Simulation summary

[PET-MAD-S 1.6 (machine-learned potential)] Ta2Ru (space group I4/mmm): conventional cell volume (6 atoms) = 98.92 Å³, volume per atom = 16.49 Å³